DFT results

Task: estimate the DFT (r2SCAN) result for Ti$_2$Co$_6$B (space group Fm$\bar{3}$m, No. 225) (remark: doubtful: two programs disagree under PBEsol).
Answer: magnetic moment 2.93 μB per formula unit

Task: estimate the r2SCAN+D4 result for Lu(OH)Cl$_2$ (space group P2$_1$/m, No. 11).
Answer: total spin moment 0.00 μB/formula unit

Q: What does r2SCANh give for Be$_{16}$OTe$_8$S$_7$ (space group I$\bar{4}$, No. 82)?
A: The total magnetic moment per formula unit is 0.00 μB.

Q: What does DFT (r2SCAN) give for Li2CuRuF8 (space group Cmmm)?
A: The net magnetic moment is 0.00 μB/formula unit.

Task: estimate the r2SCAN+rVV10 result for HfSe(P$_2$Se$_6$) (space group P1, No. 1).
Answer: magnetic moment per formula unit 0.00 μB

Q: What does hybrid DFT (HSE06) give for alumotantite (AlTaO$_4$)?
A: The magnetic moment is 0.00 μB per formula unit.

Q: What does r2SCAN+rVV10 give for CdIBr (space group Pmmn)?
A: The total magnetic moment per formula unit is 0.00 μB.

Q: What does DFT (r2SCAN) give for LaSm2SbO7 (space group Cmcm) (remark: 4f moments left out)?
A: The net moment is 0.00 μB per formula unit.